Crystal & Space group & System & Functional & Remark & Result \\
\hline
Sr3Sc2Ge3O12 & Ia-3d & - & r2SCAN meta-GGA & - & magnetization M 0.00 Bohr magnetons per atom \\
In2Ga5P3As4 & R3m & - & DFT (PBEsol) & - & frequency of the lowest Γ-point optical mode (negative values denote imaginary frequencies) 30.86 cm⁻¹ \\
MgCo3P8O24 & C2 & - & r2SCAN+U & - & magnetization M 0.00 Bohr magnetons per atom \\
Co3RhSi2 & P21/m & - & r2SCAN meta-GGA & - & highest magnetic moment on any atom 1.51 μ_B; magnetic polarization J 0.55 T; Fermi-level spin polarization magnitude 57 %; FM stabilisation energy against the most favourable competing order 10 meV per magnetic atom \\
YMg2Pd4Sn & R-3m & - & r2SCAN meta-GGA & - & ħω_p 4.62 eV; rms Fermi velocity ⟨v_F²⟩^(1/2) 7.45 ×10⁵ m/s; ρλ 17.9 ×10⁻¹⁶ Ω m²; lowest Drude plasma frequency 3.68 eV; largest principal plasma frequency 5.02 eV; ρ0λ along the best axis 15.5 ×10⁻¹⁶ Ω m² \\
Cu2WTe4 & I-42m & - & HSE06 hybrid DFT & - & calculated minimum vertical gap between the valence and conduction bands 1.30 eV; calculated energy gap including spin-orbit interaction 0.93 eV; calculated minimum vertical band gap in the presence of SOC 1.19 eV \\
CaCuAs(0001) slab & P63/mmc & terminated by a half-occupied layer of Ca, with CuAs beneath & r2SCAN meta-GGA & The ionisation energy lies outside the usual range, so it may be wrong & surface energy γ 1.11 J/m2 \\
Nb3Rh2Au & P4/mmm & - & r2SCAN meta-GGA & - & ħω_p 5.72 eV; rms Fermi velocity ⟨v_F²⟩^(1/2) 4.88 ×10⁵ m/s; ρλ 7.85 ×10⁻¹⁶ Ω m²; lowest Drude plasma frequency 5.19 eV; largest principal plasma frequency 5.96 eV; ρ0λ along the best axis 7.01 ×10⁻¹⁶ Ω m² \\
YInGe & Cmcm & - & r2SCAN meta-GGA & - & EFG Vzz (Ge) 7.59 ×10²¹ V/m²; η of the EFG at Ge 0.21; Ge quadrupolar coupling magnitude 36.0 MHz; highest zero-field quadrupole resonance frequency of the Ge nuclei 5.98 MHz \\
AgCuAs2O6 & C2/c & - & r2SCAN meta-GGA & - & number of 4d electrons per silver atom in filled states 9.9; Ag 4d-band center vs. VBM (occupied states) -2.35 eV; number of 3d electrons per copper atom in filled states 9.7; Cu 3d-band center vs. VBM (occupied states) -0.50 eV; number of 4s electrons per arsenic atom in filled states 0.6; As 4s-band center vs. VBM (occupied states) -11.35 eV \\
He (helium) & Fm-3m & under 4.5 GPa pressure & HSE06+D3 & - & electron effective mass 0.83 mₑ \\
LiTiCl4 & P2/m & - & HSE06 hybrid DFT & - & largest absolute integrated magnetization in any Ti atomic sphere 0.80 μ_B \\
LaPdP & P63/mmc & - & r2SCAN meta-GGA & without LO-TO splitting & ω_max(Γ) 269 cm⁻¹ \\
Y4SiSbTe2 & P2/m & - & HISS & - & DOS within ~0.4 eV of EF 0.247 states/eV per atom \\
ScCrI6 & P-31m & - & r2SCAN+U+rVV10 & - & electron effective mass 9.00 mₑ \\
BiGaSeO6 & P-31c & - & r2SCAN meta-GGA & - & shear modulus μ 74.8 GPa; Young's modulus (Y) 194 GPa; ν 0.30; crystallographic density Dx 6.96 g/cc; bulk modulus (K) 155 GPa; universal anisotropic index 0.81 \\